Simulation summary

Formula  Symmetry  Theory  Remark  Result
SiTe2  Ibam  r2SCAN+D4  -  unit cell volume 422.5 Å³; number of atoms in the cell 12
tetragonal CaMnSb$_{2}$  #129  DFT (r2SCAN)  -  volume of the conventional unit cell (Z = 2) 209.0 Å³; volume per atom 26.12 Å³
tetragonal BaCaZr$_{2}$O$_{6}$  #123  DFT-PBE  -  volume of the conventional unit cell 148.1 Å³; number of formula units Z 1
MgPdF6  R-3  DFT (r2SCAN)  -  cell volume (hexagonal axes) 287.8 Å³; number of atoms in the cell 24
monoclinic rhodium diarsenide  #14  DFT (r2SCAN)  -  volume of the conventional unit cell 209.6 Å³; number of formula units Z 4
tetragonal Rb$_{2}$MoOCl$_{5}$  #107  SevenNet-l3i5 (machine-learned potential)  -  unit cell volume (Z = 2) 530.7 Å³; volume per atom 29.48 Å³
tetragonal TaPd$_{8}$  #139  PET-OMat-S (machine-learned potential)  -  unit cell volume (18 atoms) 277.3 Å³
delafossite CuAlO2  R-3m  SevenNet-0 (machine-learned potential)  -  unit cell volume (hexagonal axes) 122.7 Å³; number of atoms in the cell 12
monoclinic HfZrS$_{4}$  #7  DFT-PBEsol  -  unit cell volume (12 atoms) 231.5 Å³
triclinic Ba$_{4}$C$_{2}$N$_{4}$Br$_{2}$ICl  #1  MACE-MPA-0 (machine-learned potential)  -  volume of the conventional unit cell 390.5 Å³; number of formula units Z 1
zinc-blende ZnS  #216  PBE+SOC  -  volume of the conventional unit cell 164.4 Å³; number of formula units Z 4; volume per atom 20.55 Å³
tetragonal LiIn$_{4}$F$_{5}$  #87  DFT-PBEsol  -  cell volume V (Z = 2) 325.7 Å³
tetragonal indium  #139  AM05  -  unit cell volume 51.98 Å³; number of atoms in the cell 2
tetragonal TmMn$_{4}$Ge$_{2}$  #136  DFT (r2SCAN)  -  volume of the conventional unit cell 232.4 Å³; number of atoms in the cell 14
rhombohedral silicon arsenide  #160  DFT (r2SCAN)  -  volume of the unit cell (hexagonal axes) 286.8 Å³; number of atoms in the cell 12
tetragonal zinc tantalate  #136  DFT-PBE  -  unit-cell volume (Z = 2) 212.6 Å³
ScTiCu2Si2  P21/m  DFT-PBEsol  -  unit cell volume 171.7 Å³; number of formula units Z 2
cubic Ca$_{3}$Rh$_{4}$Ge$_{4}$  #217  DFT (r2SCAN)  -  unit cell volume 432.3 Å³; number of formula units Z 2
tetragonal Ba$_{3}$SrAl$_{2}$Nb$_{2}$O$_{12}$  #107  DFT (r2SCAN)  -  volume of the conventional unit cell 506.7 Å³; number of atoms in the cell 40
monoclinic In$_{6}$Al$_{2}$N$_{7}$P  #8  DFT-PBE  -  unit cell volume 502.9 Å³; number of formula units Z 2; volume per atom 15.72 Å³
ZrSiO4  I41/amd  DFT-PBEsol  -  volume of the conventional unit cell 262.2 Å³; number of atoms in the cell 24; volume per atom 10.92 Å³
monoclinic Ti$_{2}$V$_{2}$Si$_{2}$C  #8  DFT-PBEsol  -  cell volume (Z = 2) 182.5 Å³
triclinic Ba$_{3}$SrIn$_{4}$O$_{10}$  #1  DFT-PBE  -  unit cell volume 312.2 Å³; number of formula units Z 1
tetragonal IrCoAl$_{2}$  #123  MACE-MPA-0 (machine-learned potential)  -  unit cell volume 50.76 Å³; number of atoms in the cell 4
trigonal HfTa$_{3}$Ga$_{2}$N$_{2}$  #156  SevenNet-0 (machine-learned potential)  doubtful: it relaxed to a cell whose proportions differ from the given one's by over 8%  conventional cell volume (Z = 1) 115.5 Å³
orthorhombic GePtO$_{4}$  #65  hybrid DFT (HSE06)  -  volume of the conventional unit cell (Z = 2) 120.1 Å³; volume per atom 10.01 Å³
monoclinic Na$_{6}$LiP$_{5}$O$_{16}$  #9  r2SCAN+rVV10  -  unit cell volume (112 atoms) 1510 Å³
tetragonal LiMgPd  #129  DFT (r2SCAN)  -  conventional cell volume (Z = 2) 96.60 Å³
γ-stannous fluoride  #92  r2SCAN+rVV10  -  conventional cell volume 208.4 Å³; number of formula units Z 4; volume per atom 17.37 Å³
tetragonal ZnHgSn$_{2}$As$_{4}$  #82  hybrid DFT (HSE06)  -  volume of the conventional unit cell 429.2 Å³; number of formula units Z 2
rhombohedral thorium nitride fluoride  #166  r2SCAN+rVV10  -  unit cell volume (hexagonal axes) 279.9 Å³; number of formula units Z 6
C6H15NO8  P21  r2SCAN+rVV10  -  volume of the conventional unit cell 474.6 Å³; number of formula units Z 2; volume per atom 7.910 Å³